Calculations on CrBa2SbSO5 (space group I4mm, tetragonal) with GGA-PBEsol yield a lowest optical phonon at the zone centre (negative if imaginary) of -80.71 cm⁻¹.
Calculations on Ta2NbAsSb2 (space group Amm2) with HSE12s yield a lowest optical phonon at the zone centre (negative if imaginary) of 101.3 cm⁻¹.
With r²SCAN, we obtain for SnBeLi2S4 (space group I-4, tetragonal) a lowest optical phonon at the zone centre (negative if imaginary) of 127.2 cm⁻¹, a mean electronic relative permittivity of 4.723, a long-wavelength refractive index (mean over directions) of 2.173 and a birefringence (extraordinary less ordinary index) of 0.079.
Calculations on SnAuSr (space group P63/mmc, hexagonal) with GGA-PBEsol (remark: doubtful: it relaxed to a cell whose proportions differ from the given one's by over 8%) yield a lowest optical phonon at the zone centre (negative if imaginary) of 31.27 cm⁻¹.
With HSE, we obtain for CoB (space group Pnma, orthorhombic) (+3% biaxial strain in the (010) plane, other dimensions held) a lowest optical phonon at the zone centre (negative if imaginary) of 148.8 cm⁻¹.
Calculations on Al5N2As3 (space group R3m, rhombohedral) (on the lattice of Al5N2P3) with PET-MAD-S 1.6 (machine-learned potential) yield a lowest optical phonon at the zone centre (negative if imaginary) of 45.77 cm⁻¹.
Calculations on a sheet of TiS2 (+2% biaxial strain in its plane) with SevenNet-l3i5 (machine-learned potential) yield a lowest optical phonon at the zone centre (negative if imaginary) of 136.7 cm⁻¹.
With SevenNet-0 (machine-learned potential), we obtain for Ni4MnSc (space group F-43m, cubic) a lowest optical phonon at the zone centre (negative if imaginary) of 82.12 cm⁻¹.
Calculations on FeCo9Pd2 (space group P3m1) with EAM (force field) yield a lowest optical phonon at the zone centre (negative if imaginary) of 30.19 cm⁻¹.
With r²SCAN, we obtain for BiLiOSe (space group P4/nmm, tetragonal) (-1.5% biaxial strain in the (001) plane) a lowest optical phonon at the zone centre (negative if imaginary) of 44.39 cm⁻¹, a mean electronic relative permittivity of 7.668 and a long-wavelength refractive index (mean over directions) of 2.769.
Calculations on BeCaSi2As4 (space group I-4, tetragonal) with PET-MAD-S 1.6 (machine-learned potential) yield a lowest optical phonon at the zone centre (negative if imaginary) of 67.72 cm⁻¹.
Calculations on Fe3Ag2Ge (space group R-3m, rhombohedral) with PET-OMat-S (machine-learned potential) (remark: not the ground state) yield a lowest optical phonon at the zone centre (negative if imaginary) of 89.59 cm⁻¹.
Calculations on MnAl (space group Pm-3m) (+0.8% biaxial strain in the (110) plane) with GGA-PBEsol yield a lowest optical phonon at the zone centre (negative if imaginary) of 331.1 cm⁻¹.
With DFT-LDA, we obtain for LiYS2 (space group P-3m1) a lowest optical phonon at the zone centre (negative if imaginary) of 139.7 cm⁻¹.
With GGA-PBEsol, we obtain for L12 Pt3Ga (space group Pm-3m) a lowest optical phonon at the zone centre (negative if imaginary) of 94.57 cm⁻¹.
Calculations on RbKPdBr4 (space group Pmmm) (at 6 GPa) with GGA-PBEsol yield a lowest optical phonon at the zone centre (negative if imaginary) of 75.78 cm⁻¹.
With SevenNet-l3i5 (machine-learned potential), we obtain for MgScCu2 (space group Fm-3m) (-1% biaxial strain in the (111) plane) a lowest optical phonon at the zone centre (negative if imaginary) of 114.1 cm⁻¹.
Calculations on Ta3Tl (space group P4/mmm) (at 3 GPa) with HISS yield a lowest optical phonon at the zone centre (negative if imaginary) of 117.6 cm⁻¹.
Calculations on V5Ni (space group Cmmm) with MEAM (force field) yield a lowest optical phonon at the zone centre (negative if imaginary) of 121.3 cm⁻¹.
With MACE-MPA-0 (machine-learned potential), we obtain for Al4Pd3Ir (space group P4/mmm, tetragonal) a lowest optical phonon at the zone centre (negative if imaginary) of 63.60 cm⁻¹.
With PET-MAD-S 1.6 (machine-learned potential), we obtain for InLi2CaS4 (space group I-42m, tetragonal) a lowest optical phonon at the zone centre (negative if imaginary) of 105.7 cm⁻¹.
Calculations on ordered PbS0.75Se0.25 (space group R3m, rhombohedral) with PET-OMAD-S (machine-learned potential) yield a lowest optical phonon at the zone centre (negative if imaginary) of 38.11 cm⁻¹.
With HSE12s, we obtain for PdRb2F5 (space group P4/mmm, tetragonal) (at 5 GPa) a lowest optical phonon at the zone centre (negative if imaginary) of 70.11 cm⁻¹.
With GGA-PBEsol, we obtain for InZnY2 (space group Fm-3m, cubic) a lowest optical phonon at the zone centre (negative if imaginary) of 109.2 cm⁻¹.
With r²SCAN, we obtain for ordered Zn0.5Hg0.5Te (space group P3m1, trigonal) a lowest optical phonon at the zone centre (negative if imaginary) of 26.50 cm⁻¹, a mean lattice thermal conductivity at 300 K of 1.830 W/(m K), a lattice thermal conductivity across the c axis at 300 K of 2.031 W/(m K) and a mean lattice thermal conductivity at 300 K with a single isotope of each element of 1.845 W/(m K).
Calculations on MgCdZn2S4 (space group P-42m) with GGA-PBEsol yield a lowest optical phonon at the zone centre (negative if imaginary) of 67.84 cm⁻¹.
Calculations on Sn2In7 (space group P-31m, trigonal) (-0.8% biaxial strain in the (11-20) plane) with GGA-PBEsol yield a lowest optical phonon at the zone centre (negative if imaginary) of 33.67 cm⁻¹.
Calculations on CoN (space group F-43m) (-4.5% uniaxial strain along [110], other dimensions held) with HSE yield a lowest optical phonon at the zone centre (negative if imaginary) of 705.8 cm⁻¹.
Calculations on KNaCdO2 (space group C2/m) (on the lattice of RbNaCdO2) with GGA-PBEsol yield a lowest optical phonon at the zone centre (negative if imaginary) of 46.47 cm⁻¹.
Calculations on ordered Sc0.5Ga0.5N (space group R3m, rhombohedral) with GGA-PBEsol yield a lowest optical phonon at the zone centre (negative if imaginary) of 73.45 cm⁻¹.
Calculations on RuNi3Nb8 (space group C2/m, monoclinic) (-3% biaxial strain in the (001) plane, other dimensions held) with GGA-PBEsol yield a lowest optical phonon at the zone centre (negative if imaginary) of 92.96 cm⁻¹.
With Stillinger-Weber (force field), we obtain for HgCd3S2Te2 (space group P3m1, trigonal) (-1% uniaxial strain along [0001]) a lowest optical phonon at the zone centre (negative if imaginary) of 36.59 cm⁻¹.